Calculated properties

## Y2Rh3CuGe4 (P-4m2)
r2SCAN results
mean Bader charge on yttrium atoms: 1.78 e
mean Bader charge on rhodium atoms: -1.03 e
mean Bader charge on copper atoms: -0.12 e
mean Bader charge on germanium atoms: -0.09 e

## NiCuGa2 (Pnma, no. 62)
r2SCAN results
mean Bader charge on nickel atoms: -0.36 e
mean Bader charge on copper atoms: -0.15 e
mean Bader charge on gallium atoms: 0.25 e

## Pd6CuZn2 (P42/mnm, no. 136)
r2SCAN results
mean Bader charge on palladium atoms: -0.23 e
mean Bader charge on copper atoms: 0.25 e
mean Bader charge on zinc atoms: 0.55 e

## Ba3Zn2Al4 (C2/m)
r2SCAN results
mean Bader charge on barium atoms: 1.14 e
mean Bader charge on zinc atoms: -1.15 e
mean Bader charge on aluminum atoms: -0.28 e

## YbMgNi4 (F-43m, no. 216)
r2SCAN results
mean Bader charge on ytterbium atoms: 1.27 e
mean Bader charge on magnesium atoms: 1.55 e
mean Bader charge on nickel atoms: -0.70 e

## C12H30IN6NaO6 (R-3)
r²SCAN+rVV10 results
mean Bader charge on sodium atoms: 0.90 e
mean Bader charge on carbon atoms: 0.44 e
mean Bader charge on oxygen atoms: -1.22 e
mean Bader charge on nitrogen atoms: -1.12 e
mean Bader charge on hydrogen atoms: 0.28 e
mean Bader charge on iodine atoms: -0.71 e

## Y2MgPd2 (Immm)
r2SCAN results
mean Bader charge on yttrium atoms: 1.56 e
mean Bader charge on magnesium atoms: 1.30 e
mean Bader charge on palladium atoms: -2.21 e

## MoCrIr6 (P-6m2, no. 187)
r2SCAN results
mean Bader charge on molybdenum atoms: 1.20 e
mean Bader charge on chromium atoms: 1.14 e
mean Bader charge on iridium atoms: -0.39 e

## C7H12Cl2O (P-1, no. 2)
r²SCAN+rVV10 results
mean Bader charge on carbon atoms: 0.17 e
mean Bader charge on hydrogen atoms: 0.04 e
mean Bader charge on oxygen atoms: -1.22 e
mean Bader charge on chlorine atoms: -0.26 e

## CoMn5(PO4)6 (P1, no. 1)
r²SCAN+U results
mean Bader charge on cobalt atoms: 1.89 e
mean Bader charge on manganese atoms: 1.91 e
mean Bader charge on phosphorus atoms: 3.90 e
mean Bader charge on oxygen atoms: -1.45 e

## Tl2Mg2USe6 (C2/m, no. 12)
r²SCAN+rVV10 results
mean Bader charge on thallium atoms: 0.60 e
mean Bader charge on magnesium atoms: 1.68 e
mean Bader charge on uranium atoms: 1.99 e
mean Bader charge on selenium atoms: -1.09 e

## NiCo(PO4)2 (P21/m, no. 11)
r²SCAN+U results
mean Bader charge on nickel atoms: 1.56 e
mean Bader charge on cobalt atoms: 1.84 e
mean Bader charge on phosphorus atoms: 3.87 e
mean Bader charge on oxygen atoms: -1.39 e

## Ba2YGaTe5 (Cmc21, no. 36)
r²SCAN+rVV10 results
mean Bader charge on barium atoms: 1.41 e
mean Bader charge on yttrium atoms: 1.86 e
mean Bader charge on gallium atoms: 0.67 e
mean Bader charge on tellurium atoms: -1.07 e

## C5H8Cl3GaN2 (C2/c, no. 15)
r²SCAN+rVV10 results
mean Bader charge on nitrogen atoms: -1.33 e
mean Bader charge on hydrogen atoms: 0.10 e
mean Bader charge on gallium atoms: 1.60 e
mean Bader charge on carbon atoms: 0.44 e
mean Bader charge on chlorine atoms: -0.64 e

## Zr2Co15Ni2 (R-3m)
r2SCAN results
mean Bader charge on zirconium atoms: 1.71 e
mean Bader charge on cobalt atoms: -0.20 e
mean Bader charge on nickel atoms: -0.23 e

## Ta2Nb5Al (I4/mmm, no. 139)
r2SCAN results
mean Bader charge on tantalum atoms: -0.11 e
mean Bader charge on niobium atoms: 0.09 e
mean Bader charge on aluminum atoms: -0.21 e

## LaY3N4 (P2/c, no. 13)
r2SCAN results
mean Bader charge on lanthanum atoms: 1.78 e
mean Bader charge on yttrium atoms: 1.98 e
mean Bader charge on nitrogen atoms: -1.93 e

## PbSiTe3 (C2/m)
r²SCAN+rVV10 results
mean Bader charge on lead atoms: 0.75 e
mean Bader charge on silicon atoms: 0.89 e
mean Bader charge on tellurium atoms: -0.55 e

## Au3Zn13 (Amm2, no. 38)
r2SCAN results
mean Bader charge on gold atoms: -0.81 e
mean Bader charge on zinc atoms: 0.19 e

## NpZr3N6 (R-3, no. 148)
r2SCAN results
mean Bader charge on neptunium atoms: 2.37 e
mean Bader charge on zirconium atoms: 2.39 e
mean Bader charge on nitrogen atoms: -1.59 e

## La2Mg4CuAu (Amm2, no. 38)
r2SCAN results
mean Bader charge on lanthanum atoms: 1.12 e
mean Bader charge on magnesium atoms: 0.91 e
mean Bader charge on copper atoms: -2.78 e
mean Bader charge on gold atoms: -3.08 e

## YMgZn3 (Cmcm, no. 63)
r2SCAN results
mean Bader charge on yttrium atoms: 1.61 e
mean Bader charge on magnesium atoms: 1.45 e
mean Bader charge on zinc atoms: -1.02 e

## AuZnBi (R-3m)
r²SCAN+rVV10 results
mean Bader charge on gold atoms: -0.86 e
mean Bader charge on zinc atoms: 0.53 e
mean Bader charge on bismuth atoms: 0.33 e

## Ag3MnCl7 (Cm, no. 8)
r²SCAN+U+rVV10 results
mean Bader charge on silver atoms: 0.71 e
mean Bader charge on manganese atoms: 1.58 e
mean Bader charge on chlorine atoms: -0.53 e